Computed values

formula; space group; functional; result
PdTe2; Pnnm; MACE-MPA-0 (machine-learned potential); "cell volume (6 atoms) 157.2 Å³; volume per atom 26.21 Å³"
stannite CdCu2Se4Sn; -; r2SCAN; cell volume (Z = 2) 393.4 Å³
HgPd2Zr; Fmmm; r2SCAN; cell volume (Z = 4) 279.7 Å³
GaHfInMgO6; R3; PBEsol; "cell volume (hexagonal axes) 338.1 Å³; number of atoms in the cell 30; volume per atom 11.27 Å³"
Mg3Sn2O5; Immm; MACE-MPA-0 (machine-learned potential); "cell volume (20 atoms) 273.0 Å³; volume per atom 13.65 Å³"
CuEuScTe3; Cmcm; r2SCAN+rVV10; "cell volume 642.7 Å³; number of atoms in the cell 24; volume per atom 26.78 Å³"
ErTe2Tl; R-3m; r2SCAN+rVV10; "cell volume (hexagonal axes, 12 atoms) 403.6 Å³; volume per atom 33.63 Å³"
ordered W0.75Mo0.25C; Cmm2; HSE06; cell volume (16 atoms) 163.9 Å³
Cu2GaMnSe4; C2; CHGNet 0.3.0 (machine-learned potential); "cell volume 358.2 Å³; number of atoms in the cell 16"
BiNbO4; Cmc21; HSE06; "cell volume 335.3 Å³; number of formula units Z 4; volume per atom 13.97 Å³"
O4SnZn2; C2/m; r2SCAN; cell volume (Z = 2) 174.5 Å³
Au9MnNb2; P4/mmm; PET-OMat-S (machine-learned potential); "cell volume 215.5 Å³; number of atoms in the cell 12"
CaMoO4; P4/nbm; PET-OMat-S (machine-learned potential); "cell volume (Z = 2) 160.4 Å³; volume per atom 13.37 Å³"
LiO3Ru; R3c; MACE-MPA-0 (machine-learned potential); cell volume (hexagonal axes, 30 atoms) 299.7 Å³
AlPd2Sr; Pmmn; r2SCAN; "cell volume 176.5 Å³; number of formula units Z 2; volume per atom 22.06 Å³"
PdPtSb2; P-3m1; HSE06; cell volume (Z = 1) 82.12 Å³